{"compound": "K6OSe2", "space_group": "Cmce", "method": "r2SCAN", "density [g/cc]": 2.42, "ΔE vs. competing phases [meV atom⁻¹]": 33, "cohesive energy [eV atom⁻¹]": 2.67}
{"compound": "GdAuTi2O6", "space_group": "Pmc21", "method": "r2SCAN", "density [g/cc]": 7.88, "ΔE vs. competing phases [meV atom⁻¹]": 155, "cohesive energy [eV atom⁻¹]": 6.22}
{"compound": "zinc oxide", "space_group": "P4/nmm", "experiment": "ZnO (P63mc): cohesive energy = 3.78 eV per atom; ZnO (zincite, P63mc): density = 5.675 g/cm³ (at STP)", "method": "r²SCAN+rVV10", "density [g/cc]": 6.12, "ΔE vs. competing phases [meV atom⁻¹]": 332, "cohesive energy [eV atom⁻¹]": 3.60}
{"compound": "BeAlVO4", "space_group": "P4122", "method": "r2SCAN", "density [g/cc]": 4.17, "ΔE vs. competing phases [meV atom⁻¹]": 83, "cohesive energy [eV atom⁻¹]": 6.25}
{"compound": "NaSc(BH4)4", "space_group": "Cmcm", "method": "r2SCAN", "density [g/cc]": 0.99}
{"compound": "amorphous 68SiO2–32ZnO (mol%)", "method": "r²SCAN+rVV10", "remark": "a learned potential made the glass", "density [g/cc]": 2.96}
{"compound": "RbVBr3", "space_group": "P63cm", "method": "r²SCAN+U+rVV10", "density [g/cc]": 4.22}
{"compound": "RbHgI3", "space_group": "P21/c", "method": "r²SCAN+rVV10", "density [g/cc]": 5.20, "ΔE vs. competing phases [meV atom⁻¹]": -4, "cohesive energy [eV atom⁻¹]": 2.09}
{"compound": "Sr3ScInSb4", "space_group": "C2/m", "method": "r2SCAN", "density [g/cc]": 5.01, "ΔE vs. competing phases [meV atom⁻¹]": 86, "cohesive energy [eV atom⁻¹]": 3.44}
{"compound": "Ag8CuCd3Sn4Se12S4", "space_group": "Cm", "method": "r²SCAN+rVV10", "density [g/cc]": 5.63, "ΔE vs. competing phases [meV atom⁻¹]": 31, "cohesive energy [eV atom⁻¹]": 3.23, "total DOS at the Fermi energy [per eV per atom]": 0.33}
{"compound": "ScAt3", "space_group": "C2/m", "method": "r²SCAN+rVV10", "density [g/cc]": 6.79, "E_form (SOC) [eV atom⁻¹]": -1.011}
{"compound": "Mg4Y6AlZn", "space_group": "P2/c", "system": "m/n superlattice, m = 2, n = 2", "method": "r2SCAN", "density [g/cc]": 3.864, "mean nearest-neighbor separation [Å]": 3.187, "unit-cell parameter a [Å]": 6.466, "length of lattice vector b [Å]": 10.53, "length of lattice vector c [Å]": 9.127, "β (conventional cell) [°]": 90.00}